{"formula": "CrO(SO4)", "sg": "P-1", "xc": "r2SCAN+rVV10", "volume of the conventional unit cell [Å³]": 157.5, "number of atoms in the cell": 14, "volume per atom [Å³]": 11.25}
{"formula": "Ti4C", "sg": "C2/m", "xc": "r²SCAN", "unit cell volume (Z = 30) [Å³]": 2224, "volume per atom [Å³]": 14.83}
{"formula": "LiSr4B3N6", "sg": "Im-3m", "xc": "LDA", "unit cell volume [Å³]": 389.2, "number of formula units Z": 2, "volume per atom [Å³]": 13.90}
{"formula": "AgAuGa2Te8", "sg": "P-1", "xc": "r²SCAN", "unit cell volume [Å³]": 332.9, "number of formula units Z": 1, "volume per atom [Å³]": 27.74}
{"formula": "Er2Mn2Ge3", "sg": "Cmcm", "xc": "PBE", "volume of the unit cell [Å³]": 510.4, "number of formula units Z": 4, "volume per atom [Å³]": 18.23}
{"formula": "HfMo", "sg": "Pm-3m", "xc": "PET-OMat-S (machine-learned potential)", "unit cell volume (2 atoms) [Å³]": 36.52, "volume per atom [Å³]": 18.26}
{"formula": "GaAl2P3", "sg": "I-4m2", "xc": "PBEsol", "volume of the conventional unit cell (12 atoms) [Å³]": 244.3}
{"formula": "CsLiHgF6", "sg": "P312", "xc": "PBEsol+D3(BJ)", "volume of the conventional unit cell (9 atoms) [Å³]": 160.9}